Ag₂CdGeTeSe₃ (Cm, No. 8) by HSE06 hybrid DFT => calculated bandgap energy 0.7 eV
FrNa₂P (Pmmn, No. 59) by r2SCAN+rVV10 => conduction-band effective mass along c 0.12 m_e, effective mass of electrons along the crystallographic a axis 0.14 m_e, electron mass parallel to the b-axis 0.16 m_e
ordered CoGa₀.₅Al₀.₅(111) surface (P4/mmm, No. 123), Co₂GaAl-terminated, with Co₂GaAl beneath by r2SCAN meta-GGA => sphere-integrated magnetic moment of the topmost cobalt atoms 1.31 Bohr magnetons
La₃AgSnS₇ (P6₃, No. 173) by r2SCAN meta-GGA => bulk modulus divided by modulus of rigidity 2.06, longitudinal acoustic velocity 4.47 km/s, shear wave velocity 2.43 km/s, mean acoustic wave velocity 2.71 km/s, Debye temperature θ_D 280 K, minimum lattice thermal conductivity 0.62 W/m·K
Ir₃RhCo₆ (P3m1, No. 156) by DFT (PBEsol) => electronic density of states near the Fermi level (within about 0.2 eV) 1.188 states/eV per atom, spin polarization near the Fermi level 2.17 %, largest atomic spin magnetic moment 1.750 Bohr magnetons
Sr₂YAlTe₅ (Cmc2₁, No. 36), Pr substitutional on Y, in the growth that favours it most by r2SCAN+rVV10 with HSE06 band edges => defect formation energy E^f for a mid-gap Fermi level 0.28 eV
CaAc₂NpO₆ (P2₁/c, No. 14) by r2SCAN+U => ΔH_f -3.6 eV/atom
Rh₅AuIn₄ (P4/mmm, No. 123) by r2SCAN meta-GGA => unscreened plasma energy of the conduction electrons 3.91 eV, unscreened plasma energy (minimum over polarisation directions) 3.45 eV, energy of the lowest plasmon mode 12.02 eV, plasmonic quality factor −ε_1/ε_2 at 633 nm 0.05, solar energy absorption of an opaque layer 43 %, T_vis of a 10 nm film 26 %
NaReO₂F₄ (P4̄2₁m, No. 113) by r2SCAN+rVV10 => modulus of the rhenium nuclear quadrupole coupling e²Qq/h 1073 MHz, highest-frequency Re NQR line 289 MHz, O-site V_zz 7.97 ×10²¹ V/m², asymmetry parameter of the electric field gradient at O 0.22, modulus of the oxygen nuclear quadrupole coupling e²Qq/h 4.93 MHz, highest-frequency O NQR line 1.47 MHz
monoclinic ZrO2 (P21/c), N on O's site next to Ta on Zr's site by r2SCAN meta-GGA (remark: N_O–Ta_Zr(+8) may not be converged) => metastable transition level (+8/+7) above E_v -0.39 eV
SrSmCuSe₃ (Cmcm, No. 63) by r2SCAN+rVV10 => nearest-neighbour bond length d(Cu–Se) 2.45 angstrom, nearest-neighbour bond length d(Sm–Se) 2.89 angstrom, nearest-neighbour bond length d(Sr–Se) 3.09 angstrom
ordered Hf₀.₅Zr₀.₅O₂ (Pc, No. 7), F substitutional on O neighboring an Al substitutional on Zr, an ordered alloy by HSE06 hybrid DFT => donor level (+1/0) above E_v 0.65 eV, donor level (+1/0) below E_c 4.93 eV, acceptor level (0/-1) above E_v 5.40 eV, acceptor level (0/-1) below E_c 0.18 eV, double acceptor level (-1/-2) above E_v 5.49 eV, double acceptor level (-1/-2) below E_c 0.09 eV
PtCu₆Zn (P4/mmm, No. 123) by r2SCAN meta-GGA => ε_2 at 0.5 eV excluding the intraband (Drude) term 151, ε_2 at 0.75 eV excluding the intraband (Drude) term 83, ε_2 at 1 eV excluding the intraband (Drude) term 34, ε_2 at 1.25 eV excluding the intraband (Drude) term 20, ε_2 at 1.5 eV excluding the intraband (Drude) term 15, ε_2 at 2 eV excluding the intraband (Drude) term 12
glassy Ti₀.₇₃Al₀.₂₇Ox by r2SCAN+rVV10 (remark: a learned potential made the glass) => dens. 3.78 g cm⁻³
Ba₂PbGe₂O₇(101̄) surface (P1̄, No. 2) by r2SCAN+rVV10 => surface formation energy 0.6 J/m2
Sr₂LaIrO₆ (R3̄, No. 148) by r2SCAN meta-GGA (remark: without LO-TO splitting) => highest optical phonon frequency at Γ 729 1/cm
BaBi(SeO₃)₂Cl (Cmc2₁, No. 36) by r2SCAN meta-GGA => nearest-neighbour bond length d(Se–O) 1.68 angstrom, nearest-neighbour bond length d(Bi–O) 2.27 angstrom, nearest-neighbour bond length d(Ba–O) 2.78 angstrom, nearest-neighbour bond length d(Bi–Cl) 3.15 angstrom
MgAg₂TiSe₄ (I4̄, No. 82), +1.5% shear strain between [110] and [001] by r2SCAN meta-GGA => total energy per atom referenced to zero strain 0.240 meV/atom, shear stress component 0.198 GPa
La₄S₂Br₃ (P3̄m1, No. 164) by r2SCAN+rVV10 => unscreened plasma energy of the conduction electrons 3.13 eV, unscreened plasma energy (minimum over polarisation directions) 0.16 eV, energy of the lowest plasmon mode 11.23 eV, plasmonic quality factor −ε_1/ε_2 at 633 nm 1.4, solar energy absorption of an opaque layer 47 %, T_vis of a 10 nm film 74 %
Fe2CoRu (Fm-3m), (111) surface by r2SCAN meta-GGA => surface formation energy 2.8 J/m2
FrW₃Cl₉ (P3̄, No. 147) by r2SCAN+U+rVV10 => energy above the convex hull 128 meV/atom, mass per unit volume 5.49 g cm⁻³
Co₂Si (Fm3̄m, No. 225), +1% biaxial strain in the (001) plane by PBEsol+DMFT => maximum long-time d-shell magnetic moment in the paramagnetic phase 0.280 Bohr magnetons, largest instantaneous d-shell magnetic moment 1.393 Bohr magnetons, quasiparticle mass enhancement 1.555
Pb₃Y₂MoO₉ (P3̄m1, No. 164) by B1WC => calculated E_g^dir 3.383 eV
LaLu₃O₄F₄ (Imm2, No. 44) by SevenNet-0 (machine-learned potential) => ΔH_f -3.6 eV/atom
NbWMn2 (Fm-3m) by mBEEF => ΔH_f 0.1 eV/atom
Na₃Sc₃GeO₈ (R3̄m, No. 166) by r2SCAN meta-GGA => energy above the convex hull 51 meV/atom, E_coh per atom 5.64 eV/atom, mass per unit volume 3.72 g cm⁻³
UNiPN (P4/nmm, No. 129) by r2SCAN meta-GGA => D(E_F) with spin-orbit interaction 0.83 per eV per atom
MnAl₂ (I4₁/amd, No. 141) by r2SCAN meta-GGA => spontaneous magnetization 0.78 T, spin polarization at the Fermi level -26 %
Rh₇Al₃ (C2/m, No. 12) by r2SCAN meta-GGA => electronic density of states at the Fermi level N(E_F) 0.61 per eV per atom
cubic antiperovskite Sr₃BiN(110)/trigonal BaMg₂P₂(0001) stack by r2SCAN+rVV10 => work of interfacial separation 1.00 J/m2, shortest interfacial contact distance 2.03 angstrom, interface dipole -1.29 eV
NbAu2 (P6/mmm), Zn substituting for Nb, 1 in 9 by r2SCAN meta-GGA (remark: doubtful) => substitution energy E_sub 1.0 eV
SmYBr3 (C2/m) by r2SCAN+rVV10 (remark: 4f levels left out) => energy above the convex hull 0.0 meV/atom, mass per unit volume 5.26 g cm⁻³